DFT results

At the DFT-r2SCAN level, F6 Ga1 Pa1 (Fm-3m, no. 225) shows an average QTAIM atomic volume of Ga of 23.5 Å3, an average QTAIM atomic volume of Pa of 16.0 Å3 and an average QTAIM atomic volume of F of 18.1 Å3.

At the HSE06+D3 level, Bi2 Te3 (P-3m1, no. 164) (+2% equibiaxial strain in (0001)) shows an out-of-plane strain normal to (0001) of -1.743 %.

According to DFT-r2SCAN, Ir1 O7 Y3 (P21/m, no. 11) has an elastic constant C46 of -12.6 GPa.

At the DFT-r2SCAN level, Au1 Cu3 Zn1 (C2/c, no. 15) shows a DOS within ~0.2 eV of E_F of 0.284 states/eV per atom.

At the DFT-r2SCAN level, Ta1 W1 (Pm-3m, no. 221) shows a superconducting gap parameter Δ of 0.091 meV, a London length λ_L of 30 nm, a superconducting coherence length of 1100 nm, a phonon-enhanced Sommerfeld coefficient of 5.6 mJ/(K² mol of formula units), a Fermi-level density of states g(E_F) summed over spin of 0.81 per eV per atom and a Drude plasma energy of 8.1 eV.

According to rMS-RPBEl, a neutral In-on-Sc antisite (InSc) in In5 Rh1 Sc1 (P4/mmm, no. 123) (28-site supercell) has a DOS within ~0.4 eV of E_F of 0.377 states/eV per atom.

At the DFT-PBEsol level, As1 K4 Na2 P1 (P-6m2, no. 187) shows a frequency of the lowest Γ-point optical mode (negative values denote imaginary frequencies) of 61.15 cm^-1.

According to optB88-vdW, Y at the Zr position (YZr) in Be17 Zr2 (R-3m, no. 166) (1 of 4 replaced) (remark: doubtful: it includes the strain energy of another functional's geometry) has a substitution energy E_sub of 0.84 eV.

According to MGGAC, Bi1 Nb1 Ti1 V1 (I4/mmm, no. 139) has a calculated bandgap of 0.00 eV.

At the r2SCAN+rVV10 level, C16H13BrOS (Cc, no. 9) shows a m_h* (∥ b) of 2.6 m_0 and an effective mass of holes in the c direction of 8.3 m_0.

According to DFT-r2SCAN, Cr3 Ge4 Sc2 (P21/c, no. 14) has an EFG tensor eigenvalue V_zz for Sc of -0.91 ×10²¹ V/m², an asymmetry parameter of the electric field gradient at Sc of 0.88, a Sc NQCC (absolute value) of 4.81 MHz and a maximum scandium nuclear quadrupole resonance (NQR) frequency of 0.946 MHz.

At the DFT-r2SCAN level, F1 O4 Pa2 (R-3m, no. 166) shows a reflectivity (450 nm) of 14 %, a reflectivity (550 nm) of 12 %, a reflectivity (633 nm) of 10 % and a reflectivity (650 nm) of 10 %.

At the DFT (LDA) level, Al1 Ga2 Sb3 (C2221, no. 20) shows a volume per atom of 28.0 Å^3/atom.

According to r2SCAN with spin–orbit coupling, negative charge carriers (e⁻) in Be1 S5 Zn4 (I-4m2, no. 119) has a maximum power factor per unit relaxation time (PF/τ) for Seebeck magnitudes ≥ 100 μV/K at 300 K of 1.9 ×10¹⁰ W/(m K² s) and a maximum power factor per unit relaxation time (PF/τ) for Seebeck magnitudes ≥ 100 μV/K at 600 K of 5.2 ×10¹⁰ W/(m K² s).

At the r2SCAN+U level, Mn1 O12 Pu3 Tl4 (Im-3m, no. 229) shows a 6s-projected electron count per Tl site in the occupied bands of 1.8, a barycentre of the filled part of the Tl 6s band referenced to the valence band edge E_v of -2.63 eV, a 6p-projected electron count per Tl site in the occupied bands of 0.5, a barycentre of the filled part of the Tl 6p band referenced to the valence band edge E_v of -3.17 eV, a 3d-projected electron count per Mn site in the occupied bands of 5.1 and a barycentre of the filled part of the Mn 3d band referenced to the valence band edge E_v of -3.11 eV.

At the r2SCAN+U level, Mn1 O3 Ti1 (R3c, no. 161) shows a net magnetization of 0.00 μB per atom.